Simulation summary

| compound | space group | case | functional | remark | result |
|---|---|---|---|---|---|
| SnBiPS | Pmn21 | (010) surface | r²SCAN+rVV10 | - | surface energy σ 0.3 J m⁻² |
| TeSe | P1 | holes | r²SCAN+SOC | The undoped crystal's own electrons and holes change the coefficient by 10 μV/K or more up to 10¹⁸ per cm³ at 600 K and up to 10¹⁹ at 900 K, and the second set's often at heavier doping and lower temperature too. Those values hang on the gap, and on giving electrons and holes the same relaxation time. r2SCAN usually makes a gap too narrow. HSE06 gives these bands a gap of 0.86 eV | thermoelectric power at 300 K and a carrier density of 1e+18 cm⁻³ 449 μV/K; thermoelectric power at 300 K and a carrier density of 1e+19 cm⁻³ 265 μV/K; thermoelectric power at 300 K and a carrier density of 1e+20 cm⁻³ 137 μV/K; thermoelectric power at 300 K and a carrier density of 1e+21 cm⁻³ 51 μV/K |
| Ti6Cu4InPb5 | Amm2 | - | hybrid DFT (HSE06) | doubtful: the cell and its end members may not have kept one structure | energy of mixing ΔE_mix (reference states: Ti3Cu2In3 and Ti3Cu2Pb3, both in space group P-62m) 8.383 meV/atom |
| Pt8Zn2Ge | C2/m | - | DFT (r2SCAN) | - | partial DOS of Pt 5d states at EF per eV and Pt atom 0.61; partial DOS of Zn 3d states at EF per eV and Zn atom 0.012; partial DOS of Ge 4s states at EF per eV and Ge atom 0.13; partial DOS of Ge 4p states at EF per eV and Ge atom 0.27 |
| Ca4Ta2O9 | P-3c1 | at 300 K | DFT (r2SCAN) | - | phonon thermal conductivity in the a direction inside one 100 nm grain 3.4 W/m·K; lattice contribution to the thermal conductivity along b within one grain of size 100 nm 3.4 W/m·K; phonon thermal conductivity in the c direction inside one 100 nm grain 3.2 W/m·K |
| tetragonal TaMoN(001)/hexagonal CdS(11-20) stack | - | - | r²SCAN+rVV10 | - | shortest interatomic distance across the interface 2.62 angstrom; dipole-induced potential shift at the interface -1.94 eV |
| ZrSnCl6 | R-3 | - | r²SCAN+rVV10 | - | electron effective mass mn* (density of states) 1.9 m_e; conduction-band effective DOS at 300 K 6.6e+19 cm^-3; energy difference between the first and second conduction bands 0.29 eV; mh* 2.2 m_e; m*_DOS,h 7.2 m_e; Nv at 300 K 4.9e+20 cm^-3 |
| TaRuAs | F-43m | Si on As's site | hybrid DFT (HSE06) | - | (-/0) defect level above the top of the valence band 0.01 eV; (-/0) defect level below the bottom of the conduction band 1.32 eV |